With DFT-r2SCAN, we obtain for ordered PtZn$_{2}$Ga$_{0.5}$Al$_{0.5}$ (#187) a real part of the dielectric function at 633 nm of 5.3 and an imaginary dielectric function ε$_{2}$(633 nm) of 16.